Simulation summary

* Ca2RhCuGa (space group Imm2): DFT (r2SCAN) energy above the hull (EAH) 7 meV/atom, cohesion energy 3.76 eV per atom, electronic DOS g(EF) 0.46 per eV per atom, unrenormalised electronic heat capacity coefficient 5.45 mJ/(mol K²), density ρ 5.12 g/cm³
* Ga3Se4 (space group P-43m): r²SCAN+rVV10 energy above the hull (EAH) 141 meV/atom, cohesion energy 3.39 eV per atom, electronic DOS g(EF) 0.36 per eV per atom, unrenormalised electronic heat capacity coefficient 5.95 mJ/(mol K²), density ρ 4.93 g/cm³
* Y2Ni3ZnGe4 (space group P-4m2): DFT (r2SCAN) energy above the hull (EAH) 0.0 meV/atom, cohesion energy 4.59 eV per atom, electronic DOS g(EF) 0.35 per eV per atom, unrenormalised electronic heat capacity coefficient 8.3 mJ/(mol K²), density ρ 7.27 g/cm³
* Nd3Os (space group Pnma): DFT (r2SCAN) (remark: 4f levels left out) energy above the hull (EAH) 0.0 meV/atom, electronic DOS g(EF) 0.87 per eV per atom, unrenormalised electronic heat capacity coefficient 8.20 mJ/(mol K²), density ρ 8.74 g/cm³, ΔEf with SOC -0.136 eV per atom
* ScZrAu2Ga2 (space group P-6m2): DFT (r2SCAN) energy above the hull (EAH) 22 meV/atom, cohesion energy 4.44 eV per atom, electronic DOS g(EF) 0.63 per eV per atom, unrenormalised electronic heat capacity coefficient 8.94 mJ/(mol K²), density ρ 10.09 g/cm³, ΔEf with SOC -0.765 eV per atom
* MgNiBi (space group P4/nmm): DFT (r2SCAN) energy above the hull (EAH) 49 meV/atom, cohesion energy 3.04 eV per atom, electronic DOS g(EF) 0.46 per eV per atom, unrenormalised electronic heat capacity coefficient 3.24 mJ/(mol K²), density ρ 8.22 g/cm³, ΔEf with SOC -0.130 eV per atom
* Fe5Ga3Si2 (space group Cmcm): DFT (r2SCAN) energy above the hull (EAH) 54 meV/atom, cohesion energy 4.25 eV per atom, electronic DOS g(EF) 0.43 per eV per atom, unrenormalised electronic heat capacity coefficient 10.0 mJ/(mol K²), density ρ 6.87 g/cm³
* Zr3Fe3CuGe2 (space group P-62m): DFT (r2SCAN) energy above the hull (EAH) 73 meV/atom, cohesion energy 5.18 eV per atom, electronic DOS g(EF) 0.36 per eV per atom, unrenormalised electronic heat capacity coefficient 7.65 mJ/(mol K²), density ρ 7.39 g/cm³
* NaAg2F4 (space group I41/amd): DFT (r2SCAN) energy above the hull (EAH) 54 meV/atom, cohesion energy 3.18 eV per atom, electronic DOS g(EF) 0.21 per eV per atom, unrenormalised electronic heat capacity coefficient 3.50 mJ/(mol K²), density ρ 5.15 g/cm³
* La12Ni6Ge (space group Im-3): DFT (r2SCAN) energy above the hull (EAH) 26 meV/atom, cohesion energy 4.44 eV per atom, electronic DOS g(EF) 1.06 per eV per atom, unrenormalised electronic heat capacity coefficient 47.5 mJ/(mol K²), density ρ 6.64 g/cm³
* PdV4Te8 (space group R-3m): r²SCAN+rVV10 energy above the hull (EAH) 146 meV/atom, cohesion energy 3.79 eV per atom, electronic DOS g(EF) 0.68 per eV per atom, unrenormalised electronic heat capacity coefficient 20.8 mJ/(mol K²), density ρ 6.68 g/cm³, ΔEf with SOC -0.386 eV per atom
* Y2CoAl (space group P4/mmm): DFT (r2SCAN) energy above the hull (EAH) 3 meV/atom, cohesion energy 4.45 eV per atom, electronic DOS g(EF) 0.38 per eV per atom, unrenormalised electronic heat capacity coefficient 3.60 mJ/(mol K²), density ρ 5.03 g/cm³
* BaAu4Si2 (space group Cmmm): DFT (r2SCAN) energy above the hull (EAH) 83 meV/atom, cohesion energy 3.97 eV per atom, electronic DOS g(EF) 0.38 per eV per atom, unrenormalised electronic heat capacity coefficient 6.23 mJ/(mol K²), density ρ 11.41 g/cm³, ΔEf with SOC -0.390 eV per atom
* Sc2TiRu5Si2 (space group P4/mbm): DFT (r2SCAN) energy above the hull (EAH) 37 meV/atom, cohesion energy 6.12 eV per atom, electronic DOS g(EF) 0.73 per eV per atom, unrenormalised electronic heat capacity coefficient 17.1 mJ/(mol K²), density ρ 7.76 g/cm³
* FeRh6Zn (space group P4/mmm): DFT (r2SCAN) energy above the hull (EAH) 74 meV/atom, cohesion energy 4.97 eV per atom, electronic DOS g(EF) 0.93 per eV per atom, unrenormalised electronic heat capacity coefficient 17.60 mJ/(mol K²), density ρ 11.31 g/cm³
* RhPt6Cu2 (space group P42/mnm): DFT (r2SCAN) energy above the hull (EAH) 44 meV/atom, cohesion energy 5.34 eV per atom, electronic DOS g(EF) 1.05 per eV per atom, unrenormalised electronic heat capacity coefficient 22.41 mJ/(mol K²), density ρ 17.98 g/cm³, ΔEf with SOC -0.077 eV per atom
* TmZnSn2 (space group P4/nmm): DFT (r2SCAN) (remark: 4f levels left out) energy above the hull (EAH) 33 meV/atom, electronic DOS g(EF) 0.39 per eV per atom, unrenormalised electronic heat capacity coefficient 3.64 mJ/(mol K²), density ρ 8.69 g/cm³, ΔEf with SOC -0.436 eV per atom
* La2Pt4In3Sn (space group P-4m2): DFT (r2SCAN) energy above the hull (EAH) 51 meV/atom, cohesion energy 5.00 eV per atom, electronic DOS g(EF) 0.55 per eV per atom, unrenormalised electronic heat capacity coefficient 13.0 mJ/(mol K²), density ρ 11.01 g/cm³, ΔEf with SOC -0.875 eV per atom
* UCoGe (space group P63/mmc): DFT (r2SCAN) energy above the hull (EAH) 12 meV/atom, cohesion energy 5.08 eV per atom, electronic DOS g(EF) 0.47 per eV per atom, unrenormalised electronic heat capacity coefficient 3.33 mJ/(mol K²), density ρ 11.38 g/cm³, ΔEf with SOC -0.414 eV per atom; vs measured: UCoGe (TiNiSi type, Pnma): Sommerfeld coefficient 57 mJ/(mol K²)
* Zr2Co3Ni4 (space group Fmmm): DFT (r2SCAN) energy above the hull (EAH) 14 meV/atom, cohesion energy 5.23 eV per atom, electronic DOS g(EF) 0.61 per eV per atom, unrenormalised electronic heat capacity coefficient 12.96 mJ/(mol K²), density ρ 8.55 g/cm³
* ScRh3Ge2 (space group P63/mmc): DFT (r2SCAN) energy above the hull (EAH) 9 meV/atom, cohesion energy 5.52 eV per atom, electronic DOS g(EF) 0.32 per eV per atom, unrenormalised electronic heat capacity coefficient 4.50 mJ/(mol K²), density ρ 9.12 g/cm³
* SrAu3Ga4 (space group P4/mmm): DFT (r2SCAN) energy above the hull (EAH) 2 meV/atom, cohesion energy 3.41 eV per atom, electronic DOS g(EF) 0.34 per eV per atom, unrenormalised electronic heat capacity coefficient 6.40 mJ/(mol K²), density ρ 9.62 g/cm³, ΔEf with SOC -0.504 eV per atom
* Rb4K3F8 (space group C2/m): DFT (r2SCAN) energy above the hull (EAH) 83 meV/atom, cohesion energy 3.48 eV per atom, electronic DOS g(EF) 1.00 per eV per atom, unrenormalised electronic heat capacity coefficient 35.4 mJ/(mol K²), density ρ 3.00 g/cm³
* ZnIn12Bi3 (space group P4/mmm): DFT (r2SCAN) energy above the hull (EAH) 90 meV/atom, cohesion energy 2.26 eV per atom, electronic DOS g(EF) 0.43 per eV per atom, unrenormalised electronic heat capacity coefficient 16.3 mJ/(mol K²), density ρ 7.88 g/cm³, ΔEf with SOC 0.057 eV per atom
* Ti3NiAl3Si2 (space group P-62m): DFT (r2SCAN) energy above the hull (EAH) 82 meV/atom, cohesion energy 4.92 eV per atom, electronic DOS g(EF) 0.67 per eV per atom, unrenormalised electronic heat capacity coefficient 14.22 mJ/(mol K²), density ρ 4.31 g/cm³
* Sr3Fe2VO9 (space group P-3m1): r²SCAN+U energy above the hull (EAH) 53 meV/atom, electronic DOS g(EF) 0.08 per eV per atom, unrenormalised electronic heat capacity coefficient 2.9 mJ/(mol K²), density ρ 5.44 g/cm³
* MnRuIr2 (space group I4/mmm): DFT (r2SCAN) energy above the hull (EAH) 58 meV/atom, cohesion energy 6.15 eV per atom, electronic DOS g(EF) 0.76 per eV per atom, unrenormalised electronic heat capacity coefficient 7.20 mJ/(mol K²), density ρ 16.29 g/cm³, ΔEf with SOC -0.208 eV per atom
* ZrIrZn2 (space group Pmmn): DFT (r2SCAN) energy above the hull (EAH) 66 meV/atom, cohesion energy 4.51 eV per atom, electronic DOS g(EF) 0.37 per eV per atom, unrenormalised electronic heat capacity coefficient 3.48 mJ/(mol K²), density ρ 10.94 g/cm³, ΔEf with SOC -0.561 eV per atom
* Ca2IrSi (space group Amm2): DFT (r2SCAN) energy above the hull (EAH) 79 meV/atom, cohesion energy 4.63 eV per atom, electronic DOS g(EF) 0.44 per eV per atom, unrenormalised electronic heat capacity coefficient 4.12 mJ/(mol K²), density ρ 5.17 g/cm³, ΔEf with SOC -0.626 eV per atom
* YSc5Al3 (space group P63/mcm): DFT (r2SCAN) energy above the hull (EAH) 21 meV/atom, cohesion energy 4.24 eV per atom, electronic DOS g(EF) 0.96 per eV per atom, unrenormalised electronic heat capacity coefficient 20.34 mJ/(mol K²), density ρ 3.28 g/cm³
* BaSrCuSi3 (space group Fmmm): DFT (r2SCAN) energy above the hull (EAH) 18 meV/atom, cohesion energy 4.13 eV per atom, electronic DOS g(EF) 0.15 per eV per atom, unrenormalised electronic heat capacity coefficient 2.10 mJ/(mol K²), density ρ 4.30 g/cm³
* HfTaMn4 (space group P-3m1): DFT (r2SCAN) energy above the hull (EAH) 7 meV/atom, cohesion energy 4.67 eV per atom, electronic DOS g(EF) 0.63 per eV per atom, unrenormalised electronic heat capacity coefficient 8.94 mJ/(mol K²), density ρ 10.69 g/cm³, ΔEf with SOC -0.137 eV per atom